1. ordered SrMg0.2Zn0.8 (P4/mmm, No. 123): r²SCAN field gradient Vzz (Mg) -0.21 ×10²¹ V/m², field gradient's asymmetry (Mg) 0.00, quadrupole coupling size (Mg) 0.990 MHz, highest NQR line (Mg) 0.297 MHz
2. GaMgNi (Imma, No. 74): r²SCAN field gradient Vzz (Mg) 0.65 ×10²¹ V/m², field gradient's asymmetry (Mg) 0.71, quadrupole coupling size (Mg) 3.13 MHz, highest NQR line (Mg) 0.868 MHz, field gradient Vzz (Ni) -3.21 ×10²¹ V/m², field gradient's asymmetry (Ni) 0.37
3. NNa3 (Pnma, No. 62): r²SCAN field gradient Vzz (N) -2.16 ×10²¹ V/m², field gradient's asymmetry (N) 0.37, quadrupole coupling size (N) 1.07 MHz, highest NQR line (N) 0.898 MHz
4. KMn8O16 (P-1, No. 2): r2SCAN+U field gradient Vzz (K) 0.46 ×10²¹ V/m², field gradient's asymmetry (K) 0.74, quadrupole coupling size (K) 0.676 MHz, highest NQR line (K) 0.368 MHz
5. AlBLi2O4 (P21/c, No. 14): r²SCAN field gradient Vzz (Al) 1.53 ×10²¹ V/m², field gradient's asymmetry (Al) 0.40, quadrupole coupling size (Al) 5.43 MHz, highest NQR line (Al) 1.58 MHz, field gradient Vzz (B) 2.73 ×10²¹ V/m², field gradient's asymmetry (B) 0.38
6. Au3Hf (I4/mmm, No. 139): r²SCAN field gradient Vzz (Hf) 8.63 ×10²¹ V/m², field gradient's asymmetry (Hf) 0.00, quadrupole coupling size (Hf) 703 MHz, highest NQR line (Hf) 151 MHz
7. CHfSnZr (P-3m1, No. 164): r²SCAN field gradient Vzz (Hf) 8.67 ×10²¹ V/m², field gradient's asymmetry (Hf) 0.00, quadrupole coupling size (Hf) 707 MHz, highest NQR line (Hf) 151 MHz, field gradient Vzz (Zr) 3.70 ×10²¹ V/m², field gradient's asymmetry (Zr) 0.00
8. AlTa3 (Cmcm, No. 63): r²SCAN field gradient Vzz (Al) -0.60 ×10²¹ V/m², field gradient's asymmetry (Al) 0.70, quadrupole coupling size (Al) 2.11 MHz, highest NQR line (Al) 0.586 MHz
9. Al3La5Pd2 (Cmcm, No. 63): r²SCAN field gradient Vzz (Pd) 19.6 ×10²¹ V/m², field gradient's asymmetry (Pd) 0.09, quadrupole coupling size (Pd) 314 MHz, highest NQR line (Pd) 93.9 MHz
10. Ba4BrPSe2 (P2/m, No. 10): r2SCAN+rVV10 field gradient Vzz (P) 0.93 ×10²¹ V/m², field gradient's asymmetry (P) 0.08, field gradient Vzz (Br) -3.35 ×10²¹ V/m², field gradient's asymmetry (Br) 0.23, quadrupole coupling size (Br) 25.0 MHz, highest NQR line (Br) 12.6 MHz
11. FO2P (P212121, No. 19): r2SCAN+rVV10 field gradient Vzz (P) -7.86 ×10²¹ V/m², field gradient's asymmetry (P) 0.07, field gradient Vzz (F) 18.0 ×10²¹ V/m², field gradient's asymmetry (F) 0.07
12. F6I2Sb (P-1, No. 2): r2SCAN+rVV10 field gradient Vzz (Sb) 2.33 ×10²¹ V/m², field gradient's asymmetry (Sb) 0.68, quadrupole coupling size (Sb) 30.6 MHz, highest NQR line (Sb) 8.54 MHz